Simulation summary

[the RPA on a reaction (on r2SCAN's orbitals)] sulvanite-type Cu3VTe4 (space group P-43m), reaction: uptake_N2: energy given off on taking up N2 by the RPA = 0.89 eV per molecule